Computed values

crystal  symmetry  system  method  average surface energy [J m-2]  average of the principal surface stresses (mean of both faces, tension positive) [N/m]
CeMn2Si2  I4/mmm  (001) surface, ending in Ce over Si and, on the other side, ending in Si over 2 Mn  r2SCAN  1.64  0.1